When Mg3 S4 V1 (R3̄m) is calculated with r²SCAN+rVV10, the bulk modulus is 85 GPa.
When Zr2Fe2In (Cmmm) is calculated with r2SCAN meta-GGA, the elastic constant (C11) is 124 GPa, the elastic constant (C12) is 91.2 GPa, the elastic constant (C13) is 97.2 GPa, the elastic constant (C22) is 193 GPa, the elastic constant (C23) is 67.3 GPa and the elastic constant (C33) is 143 GPa.
We ran r2SCAN meta-GGA on Ba5PN5 (C2/m) and found that its hydrostatic bulk modulus is 32.6 GPa.
When As1 C2 Hf4 Zn1 (P6̄m2) is calculated with r2SCAN meta-GGA, the states at Fermi level with spin-orbit coupling is 0.52 per eV per atom.
When Cu2 Sc1 Si3 (C2/m) is calculated with r2SCAN meta-GGA, the energy of formation is -0.35 eV per atom.
When As2 Ba1 Se4 (Cc) is calculated with r²SCAN+rVV10 shifted to the HSE06 gap, the calculated onset above band gap is 0.18 eV, the onset of direct absorption at 10 per μm is 2.23 eV, the direct absorption at 589 nm is 2.8 per μm and the efficiency of an ideal solar cell 0.5 μm thick by direct absorption is 19.4 %.
When Al5 As1 Sb4 (Imm2) (at 2 GPa) is calculated with PET-MAD-S 1.6 (machine-learned potential), the mean lattice thermal conductivity at 300 K is 26.86 W/(m K) and the mean lattice thermal conductivity at 300 K with a single isotope of each element is 27.25 W/(m K).
When Y3 Zn2 (P4/mbm) is calculated with r2SCAN meta-GGA, the states at the Fermi level per eV per atom of its element (Y 4d) is 0.66 and the states at the Fermi level per eV per atom of its element (Zn 3d) is 0.008.